compound  space group  method  result
HfPdPt6  P4/mmm, No. 123  r²SCAN  (Vxx − Vyy)/Vzz at the Hf site 0.00; zz component of the Pd electric-field-gradient tensor in its principal axis system -3.37 ×10²¹ V/m²; (Vxx − Vyy)/Vzz at the Pd site 0.00
MnAuSe2  Ibam, No. 72  r2SCAN+rVV10  (Vxx − Vyy)/Vzz at the Mn site 0.94; magnitude of e²qQ/h at the Mn site 25.9 MHz; highest-frequency Mn NQR line 6.90 MHz; zz component of the Se electric-field-gradient tensor in its principal axis system 12.0 ×10²¹ V/m²; (Vxx − Vyy)/Vzz at the Se site 0.06
TaNi3S4  P-43m, No. 215  r²SCAN  (Vxx − Vyy)/Vzz at the Ni site 0.00; zz component of the Ta electric-field-gradient tensor in its principal axis system 0.00 ×10²¹ V/m²; zz component of the S electric-field-gradient tensor in its principal axis system -6.53 ×10²¹ V/m²
La6CuAg  I4/mmm, No. 139  r²SCAN  (Vxx − Vyy)/Vzz at the Cu site 0.00; (Vxx − Vyy)/Vzz at the Ag site 0.00
Li3VS4  P-43m, No. 215  r2SCAN+rVV10  (Vxx − Vyy)/Vzz at the S site 0.00; magnitude of e²qQ/h at the S site 1.87 MHz; highest-frequency S NQR line 0.935 MHz
BaSrCaAg  P4mm, No. 99  r²SCAN  (Vxx − Vyy)/Vzz at the Ba site 0.00; (Vxx − Vyy)/Vzz at the Sr site 0.00
spinel CuV2S4  -  r²SCAN  (Vxx − Vyy)/Vzz at the S site 0.00; magnitude of e²qQ/h at the S site 0.572 MHz; highest-frequency S NQR line 0.286 MHz
CoPd3Pt4  I4/mmm, No. 139  r²SCAN  (Vxx − Vyy)/Vzz at the Co site 0.00